DFT results

Compound, Symmetry, Functional, Remark, Highest polar longitudinal frequency [cm-1], measured
SrHf4(AsO4)6, "R-3, no. 148", DFT (r2SCAN), -, 1033, -
CaMn(CO3)2, "R-3, no. 148", r2SCAN+U and HSE06, -, 1568, -
BaB2S6, "Cmce, no. 64", DFT (r2SCAN), -, 711, -
Cu2ScO4, "I4_1/a, no. 88", r2SCAN and PBEsol+U, -, 644, -
Sn3O4, "Pbam, no. 55", DFT (r2SCAN), -, 611, -
beta-Y2Si2O7, C2/m, DFT (r2SCAN), -, 1146, -
KFeCl3, "Pnma, no. 62", r2SCAN+U and HSE06, -, 314, -
KCuHfS3, "Cmcm, no. 63", DFT (r2SCAN), -, 325, -
3R-GaSe, -, r2SCAN and r2SCAN+rVV10, -, 309, -
SrAl2S4, "Cccm, no. 66", DFT (r2SCAN), -, 518, -
CuP4O11, "P-1, no. 2", r2SCAN and HSE06, -, 1382, -
LaPtSbO6, "P312, no. 149", DFT (r2SCAN), -, 685, -
Mg7Si8O22(O2), "C2/m, no. 12", DFT (r2SCAN), -, 1180, -
SrZnCl4, "I4_1/a, no. 88", r2SCAN and r2SCAN+rVV10, -, 315, -
AlSb, -, r2SCAN and r2SCAN+rVV10, -, 337, "zone-centre LO phonon 345 cm⁻¹ (ZnS structure, infrared reflectivity oscillator fit)"
BaAl2Se4, Cccm, r2SCAN and r2SCAN+rVV10, -, 410, -
SrCaGa4O8, "Imm2, no. 44", DFT (r2SCAN), -, 825, -
antifluorite K2PtCl6, -, r2SCAN and r2SCAN+rVV10, has imaginary modes, 349, -
AgCuCdSiSe4, "I-4, no. 82", DFT (r2SCAN), -, 414, -